{"formula": "triclinic C23H14O3", "sg": "P-1, #2", "xc": "r2SCAN+rVV10", "energy above hull [meV/atom]": 235, "cohesive energy [eV/atom]": 5.53, "density [g/cm³]": 1.42}